Calculated properties

Formula	Space group	Method	Remark	Result
half-Heusler HfIrSb	F-43m	r2SCAN+rVV10	-	magnetic moment 0.00 μB/formula unit
Pb2Cr3As2O2	I-4m2	TM	doubtful; another spin order may be lower	magnetic moment 3.46 μB per formula unit
AgMnTaO4	P4322	r2SCAN meta-GGA	-	total magnetic moment per formula unit 0.00 μB
Gd3O4	C2/m	r2SCAN meta-GGA	the magnetic order is undecided	total spin moment per formula unit 1.36 μB
YNiO3 (yttrium nickelate)	P63cm	r2SCAN+U	-	total magnetic moment 0.00 μB/formula unit
Hf2IrAl3	P63/mmc	DFT (PBEsol)	-	net moment m per formula unit 0.00 μB
K2TeO4 (dipotassium tellurate)	I4/mmm	r2SCAN meta-GGA	-	net magnetic moment 0.00 μB/formula unit
Ta2GeN	P63/mmc	r2SCAN meta-GGA	-	magnetic moment per formula unit 0.00 μB
VFe2Sn2Pb	Cmmm	DFT (PBEsol)	another spin order may be lower	magnetic moment 4.54 μB/formula unit
CaTi3Bi4	Fmmm	r2SCAN+rVV10	-	net moment m per formula unit 0.00 μB
TiCrGe	P-62m	DFT (PBE)	-	net moment m per formula unit 1.20 μB
LiAc2RhO6	C2/m	r2SCAN meta-GGA	-	total magnetic moment per formula unit 2.0 μB